- cubic Na16PdO7 (space group Fm-3m), gap: G0W0, wavelength: 589, thickness: 500: G0W0 from r²SCAN theoretical target G0W0 bandgap for the scissors-shifted spectrum 2.85 eV